Calculated properties

TaCdLaBaO6 (Cm)
functional: r²SCAN
quadrupole coupling size (Ta): 296 MHz
highest NQR line (Ta): 62.6 MHz

KTl2InCl6 (R-3)
functional: r2SCAN+rVV10
quadrupole coupling size (Cl): 19.6 MHz
highest NQR line (Cl): 9.85 MHz

Zn2CoSc (Cmcm)
functional: r²SCAN
quadrupole coupling size (Co): 34.6 MHz
highest NQR line (Co): 7.37 MHz
field gradient Vzz (Zn): -3.54 ×10²¹ V/m²
field gradient's asymmetry (Zn): 0.19
quadrupole coupling size (Zn): 10.4 MHz
highest NQR line (Zn): 3.11 MHz

AlB2-type HfB2
functional: r²SCAN
quadrupole coupling size (B): 0.061 MHz
highest NQR line (B): 0.031 MHz

C9H10ClF2NPd (P-1)
functional: r2SCAN+rVV10
quadrupole coupling size (Cl): 21.7 MHz
highest NQR line (Cl): 12.1 MHz

NbTaHf2C4 (P2/m)
functional: r²SCAN
quadrupole coupling size (Nb): 17.8 MHz
highest NQR line (Nb): 2.97 MHz

LaCuZnFeO6 (Pc)
functional: r2SCAN+U
quadrupole coupling size (Cu): 74.3 MHz
highest NQR line (Cu): 37.2 MHz
field gradient Vzz (Zn): -2.87 ×10²¹ V/m²
field gradient's asymmetry (Zn): 0.49
quadrupole coupling size (Zn): 8.47 MHz
highest NQR line (Zn): 2.44 MHz

RbGa3Se2O6F6 (P63mc)
functional: r²SCAN
quadrupole coupling size (Ga): 31.7 MHz
highest NQR line (Ga): 15.9 MHz